First-principles data

Task: estimate the r2SCAN+U+rVV10 result for Na2Cu(SO4)2 [P-1, triclinic].
Answer: cell volume (Z = 1) 164.6 Å³

Task: estimate the MACE-MPA-0 (machine-learned potential) result for the europium copper hydride Eu2CuH6 [P-3m1, trigonal].
Answer: cell volume 91.92 Å³, number of formula units Z 1 and volume per atom 10.21 Å³